{"compound": "ZnBe₂S₃ (zinc beryllium sulfide)", "space_group": "Fdd2", "method": "r2SCAN meta-GGA", "free path beyond which half of the heat is carried at 300 K by the Boltzmann equation in r2SCAN [nm]": 346.4, "mean lattice thermal conductivity with one isotope of each element at 300 K by the Boltzmann equation in r2SCAN [W/(m K)]": 20.51, "share of the heat-carrying phonons' scattering that is by four-phonon collisions at 300 K by the Boltzmann equation in r2SCAN [%]": 5.0}
{"compound": "Tl₂B₁₂H₁₂", "space_group": "Fm3̄", "method": "r²SCAN+rVV10", "free path beyond which half of the heat is carried at 300 K by the Boltzmann equation in r2SCAN [nm]": 23.8, "share of the heat-carrying phonons' scattering that is by four-phonon collisions at 300 K by the Boltzmann equation in r2SCAN [%]": 7.0}
{"compound": "TaPtAl intermetallic", "space_group": "P6₃/mmc", "method": "r2SCAN meta-GGA", "free path beyond which half of the heat is carried at 300 K by the Boltzmann equation in r2SCAN [nm]": 26.0, "share of the heat-carrying phonons' scattering that is by four-phonon collisions at 300 K by the Boltzmann equation in r2SCAN [%]": 22.9}
{"compound": "Ga2Sn2S5", "space_group": "Pna21", "method": "r2SCAN meta-GGA", "free path beyond which half of the heat is carried at 300 K by the Boltzmann equation in r2SCAN [nm]": 41.0, "share of the heat-carrying phonons' scattering that is by four-phonon collisions at 300 K by the Boltzmann equation in r2SCAN [%]": 10.3}
{"compound": "chalcopyrite CdSnAs₂", "space_group": "I4̄2d", "method": "r²SCAN+rVV10", "free path beyond which half of the heat is carried at 300 K by the Boltzmann equation in r2SCAN [nm]": 225.0, "share of the heat-carrying phonons' scattering that is by four-phonon collisions at 300 K by the Boltzmann equation in r2SCAN [%]": 21.7}
{"compound": "CaGeO₃", "space_group": "I4₁/a", "method": "r2SCAN meta-GGA", "free path beyond which half of the heat is carried at 300 K by the Boltzmann equation in r2SCAN [nm]": 50.6, "share of the heat-carrying phonons' scattering that is by four-phonon collisions at 300 K by the Boltzmann equation in r2SCAN [%]": 4.0}
{"compound": "ZrTe₄ (zirconium telluride)", "space_group": "P4/mcc", "method": "r2SCAN meta-GGA", "free path beyond which half of the heat is carried at 300 K by the Boltzmann equation in r2SCAN [nm]": 51.6, "share of the heat-carrying phonons' scattering that is by four-phonon collisions at 300 K by the Boltzmann equation in r2SCAN [%]": 3.5}